First-principles data

Q: What does PBEsol+DMFT give for RhPd (I41/amd)?
A: The electronic heat capacity coefficient γ is 10.326 mJ/(mol K²).

Q: What does PBEsol+DMFT give for IrCu2Ni (I4/mmm) (-2.4% biaxial strain in the (100) plane)?
A: The electronic heat capacity coefficient γ is 20.924 mJ/(mol K²).